Q: What does HSE06 with spin–orbit coupling give for electrons as charge carriers in triclinic WSrON2 [P1, No. 1]?
A: The maximum PF/τ at room temperature is 9.9 ×10¹⁰ W/(m K² s), the maximum PF/τ at 600 K is 24 ×10¹⁰ W/(m K² s) and the maximum PF/τ at 900 K is 34 ×10¹⁰ W/(m K² s).

Task: estimate the r2SCAN+rVV10 result for cubic Au3Ce3Sb4 [I-43d, No. 220].
Answer: effective density of states at the valence band edge at room temperature 4.9e+20 cm⁻³, separation of the two highest valence bands in the VBM spin channel 0.00 eV and absolute VBM↑–VBM↓ separation 0.04 eV

Task: estimate the DFT (r2SCAN) result for trigonal Mg2CaAsP [P3m1, No. 156].
Answer: wavenumber of the most intense infrared band 283 cm⁻¹, integrated intensity of the strongest infrared absorption band 693 km/mol, ΣI_IR 2322 km/mol and maximum polar-mode LO frequency ωLO 363 cm⁻¹

Q: What does r2SCAN shifted to the HSE06 gap give for trigonal MnLiK2H6 [P-3m1, No. 164]?
A: The n(0) is 1.65, the optical permittivity ε_opt is 2.73, the refractive index at 589 nm is 1.68, the long-wavelength birefringence is 0.041, the birefringence at 589 nm is 0.043 and the νd is 25.

Q: What does DFT (r2SCAN) give for monoclinic MoCa2O5 [C2, No. 5] (remark: signs depend on the cell's orientation)?
A: The electronic EO coefficient r61^el is 0.56 pm/V, the electronic EO coefficient r32^el is 0.52 pm/V, the electronic EO coefficient r43^el is 0.57 pm/V, the electronic EO coefficient r22^el is -1.56 pm/V, the electronic EO coefficient r12^el is 0.50 pm/V and the electronic EO coefficient r52^el is -0.05 pm/V.

Task: estimate the DFT (r2SCAN) result for a (101)-oriented surface of T′-PdLa2O4 (outermost layer PdO, subsurface O).
Answer: work function Φ 5.10 eV

Q: What does DFT (r2SCAN) give for ScNbRh2 [P4/mmm]?
A: The number of 3d electrons per scandium atom in filled states is 1.8, the occupied Sc 3d band centre relative to EF is -2.75 eV, the number of 4d electrons per niobium atom in filled states is 4.1, the occupied Nb 4d band centre relative to EF is -2.62 eV, the number of 4d electrons per rhodium atom in filled states is 8.3 and the occupied Rh 4d band centre relative to EF is -3.08 eV.

Task: estimate the DFT (r2SCAN) result for orthorhombic Rh2Y2Si [Immm, No. 71].
Answer: B0 115 GPa